Q: What does PBEsol give for MgCdZnS$_3$ [R3m]?
A: The lowest optical phonon at the zone centre (negative if imaginary) is 43.68 cm⁻¹.

Q: What does r²SCAN+rVV10 give for the 2D heterostructure CF/WSi$_2$N$_4$?
A: The binding energy is 18.7 meV/Å² and the spacing is 2.91 Å.

Q: What does RPA+ on r²SCAN's orbitals give for Si migration by the vacancy mechanism in HfO2 (monoclinic, on Hf's site, paired with a vacancy of Hf, charge -4) (remark: this method missed its lab check)?
A: The migration barrier (along [1 -1 -1]) is 4.84 eV.

Task: estimate the HSE06+SOC result for valence-band holes in Sr$_3$As$_2$ [Pnma].
Answer: Seebeck coefficient at 900 K (doping 1e+18 per cm³) 689 μV/K, Seebeck coefficient at 900 K (doping 1e+19 per cm³) 492 μV/K, Seebeck coefficient at 900 K (doping 1e+20 per cm³) 300 μV/K and Seebeck coefficient at 900 K (doping 1e+21 per cm³) 132 μV/K

Task: estimate the HSE06 result for Ba$_2$Ti$_3$O$_8$ [C2/m].
Answer: calculated band gap 4.32 eV

Q: What does r²SCAN+SOC give for YRh$_3$Si$_2$ [P6/mmm] (remark: The undoped crystal's own electrons and holes change the coefficient by 10 μV/K or more up to 10²¹ per cm³ at 300 K, up to 10²¹ at 600 K and up to 10²¹ at 900 K, and the second set's often at heavier doping and lower temperature too. Those values, of which some even have their sign reversed, hang on the overlap, and on giving electrons and holes the same relaxation time. HSE06 gives these bands no gap)?
A: The undoped conductivity over relaxation time (a, 300 K) is 170 ×10¹⁸ per Ω m s, the undoped conductivity over relaxation time (a, 600 K) is 170 ×10¹⁸ per Ω m s, the undoped conductivity over relaxation time (a, 900 K) is 170 ×10¹⁸ per Ω m s, the undoped conductivity over relaxation time (c, 300 K) is 1200 ×10¹⁸ per Ω m s, the undoped conductivity over relaxation time (c, 600 K) is 1300 ×10¹⁸ per Ω m s and the undoped conductivity over relaxation time (c, 900 K) is 1300 ×10¹⁸ per Ω m s.

Task: estimate the PBEsol result for Pb$_3$SnO$_6$ [R$\bar{3}$] (+2% axial strain along [11$\bar{2}$0] at fixed cross-section).
Answer: lowest optical phonon at the zone centre (negative if imaginary) 70.67 cm⁻¹

Q: What does r²SCAN+rVV10 give for C14H17FO4 [P-1]?
A: The field gradient Vzz (F) is 27.2 ×10²¹ V/m² and the field gradient's asymmetry (F) is 0.16.